When C15H9Cl2NO3 (space group No. 2) is calculated with r2SCAN+rVV10 shifted to the HSE06 gap, the static index of refraction (electronic only) is 1.96, the high-frequency dielectric constant is 3.83, the index of refraction n for 589 nm light is 2.10, the birefringence in the long-wavelength limit is 0.721, the refractive-index anisotropy at 589 nm is 0.971 and the direct absorption onset at α = 1 μm⁻¹ is 2.91 eV. We ran r2SCAN+rVV10 shifted to the HSE06 gap on ordered Mg0.5Hg0.5Te (space group No. 156) and found that its static index of refraction (electronic only) is 2.79, its high-frequency dielectric constant is 7.78, its index of refraction n for 589 nm light is 3.02, its birefringence in the long-wavelength limit is 0.101, its refractive-index anisotropy at 589 nm is 0.033 and its direct absorption onset at α = 1 μm⁻¹ is 1.06 eV.